Calculated properties

crystal	symmetry	theory	result
CsInBr2	C2/c	r2SCAN	cell volume V (16 atoms) 676.3 Å³
K2BeZnP2	Pmmn	HSE06	cell volume V 272.8 Å³; number of atoms in the cell 12
Ca2TaO4	Pbca	r²SCAN+rVV10	cell volume V (28 atoms) 369.9 Å³; volume per atom 13.21 Å³
hcp lanthanum	-	LDA	cell volume V 65.45 Å³; number of atoms in the cell 2; volume per atom 32.72 Å³